Computed values

Calculations on trigonal Mg2Ga2S5 in P-3m1, No. 164 (-1% equibiaxial strain in (0001)) with sX-LDA yield a calculated lowest direct band-gap energy E_dir of 2.175 eV, a strain energy Es of 2.375 meV/atom and an average in-plane stress (σxx + σyy)/2 (tensile > 0) of -1.727 GPa. With r2SCAN meta-GGA, we obtain for a statistically disordered mixed crystal of In1.25Gd0.75O3 in Ia-3, No. 206 an average magnitude of the local Gd spin moment (atomic spheres) of 6.84 Bohr magnetons. With r2SCAN meta-GGA, we obtain for hexagonal Mn5FeGe3 in P6_3/mcm, No. 193 a N_3d(EF) of Mn in states/(eV·Mn atom) of 0.70, a N_3d(EF) of Fe in states/(eV·Fe atom) of 0.64, a N_4s(EF) of Ge in states/(eV·Ge atom) of 0.032 and a N_4p(EF) of Ge in states/(eV·Ge atom) of 0.20. With r²SCAN+rVV10, we obtain for monoclinic ordered Sn3AsTe1.5S0.5 in C2/m, No. 12 a ΔEf of -0.2 eV per atom. With r2SCAN meta-GGA, we obtain for the (201) face of CaFe2O4-type MgAl2O4 (Al termination above O, from the bulk band edges) a surface electron affinity of 1.9 eV. Calculations on orthorhombic La2CuGe3 in Fmmm, No. 69 with r2SCAN meta-GGA yield a spectral extent of optical hyperbolicity of 0.00 eV and an average interband ε₂ between 800 and 2500 nm of 23. Calculations on Li7Co5O12 in P-1 with r²SCAN+U yield a V/N of 8 Å³/atom. Calculations on orthorhombic CaSn2O2(PO4)2 in Fddd, No. 70 with r2SCAN meta-GGA yield an electric field gradient Vzz at P of 0.88 ×10²¹ V/m² and a ηQ(P) of 0.39. With HSE06 hybrid DFT, we obtain for orthorhombic K6Po2Se in Immm, No. 71 a calculated energy gap of 2.4 eV. Calculations on orthorhombic Cd4PoSe3 in Pmm2, No. 25 with r²SCAN+rVV10 yield a ΔEf of -0.6 eV per atom. With r²SCAN+rVV10 with HSE06 band edges, we obtain for P on the In site in tetragonal ordered InAs0.5P0.5 in P-4m2, No. 115 a ZPL for capture of a valence-band hole (initial charge state +1) of 0.63 eV, a Franck-Condon shift dFC for capture of a hole by a center of charge +1 of 0.20 eV, an average vibrational quantum for hole capture by a center of charge +1 of 23 meV, a lower bound on the Huang–Rhys factor S for hole capture in charge state +1 of 8.6, a classical barrier for nonradiative hole capture in charge state +1 of 0.24 eV and a PL band maximum ħω_max for radiative capture of a VBM hole in charge state +1 of 0.43 eV. With r²SCAN+U, we obtain for trigonal SrPuIrO6 in P-31c, No. 163 an electric field gradient Vzz at Sr of -4.06 ×10²¹ V/m², a ηQ(Sr) of 0.46, a Sr quadrupolar coupling constant CQ (absolute value) of 30.0 MHz, a highest-frequency Sr NQR line of 4.91 MHz, an electric field gradient Vzz at O of 7.90 ×10²¹ V/m² and a ηQ(O) of 0.96.